Calculated properties

crystal, space group, functional, remark, result
tetragonal MnRbSb, No. 129, GGA-PBE, -, conventional cell volume 190.7 Å³; number of formula units Z 2
Ag16CuCd8Si7O32, P1, r²SCAN, -, cell volume 864.0 Å³; number of formula units Z 1
zinc-blende GeSi, -, HISS, -, volume of the conventional unit cell 168.3 Å³; number of formula units Z 4
cubic HgY, No. 221, GGA-PBE, -, unit cell volume (Z = 1) 51.83 Å³
Pt, Fm-3m, GGA-PBE, -, volume of the unit cell 62.54 Å³; number of atoms in the cell 4; volume per atom 15.63 Å³
cubic Fe2GaMn, No. 225, GGA-PBEsol, not the ground state, unit cell volume (16 atoms) 176.8 Å³
tetradymite-type Sb2SeTe2, -, BLYP, it relaxed far from the starting structure, unit-cell volume (hexagonal axes) 819.3 Å³; number of formula units Z 3; volume per atom 54.62 Å³
cubic Ge12Pd4Y, No. 204, r²SCAN, -, unit-cell volume 641.2 Å³; number of atoms in the cell 34; volume per atom 18.86 Å³
hexagonal B8Hf3Mg, No. 191, r²SCAN, -, cell volume 117.7 Å³; number of atoms in the cell 12
tetragonal F6InKRb2, No. 87, r²SCAN, -, volume of the unit cell (Z = 2) 373.4 Å³; volume per atom 18.67 Å³
monoclinic Ag2CdGeSe3Te, No. 8, PET-OMat-S (machine-learned potential), -, cell volume V (Z = 2) 459.5 Å³
tetragonal Ag2CuS4Si, No. 82, vdW-DF3-opt2, -, unit cell volume 319.9 Å³; number of atoms in the cell 16
tetragonal zirconyl fluoride (ZrOF2), No. 123, GGA-PBE, -, unit cell volume (4 atoms) 71.00 Å³; volume per atom 17.75 Å³
eta-carbide-type Co3Mo3N, -, r²SCAN, -, unit-cell volume 1336 Å³; number of formula units Z 16; volume per atom 11.93 Å³
hexagonal Ge3Hf5, No. 193, r²SCAN, -, volume of the conventional unit cell (Z = 2) 301.8 Å³; volume per atom 18.86 Å³
trigonal Ga2HfLaPd2, No. 164, r²SCAN+rVV10, -, unit-cell volume 119.6 Å³; number of formula units Z 1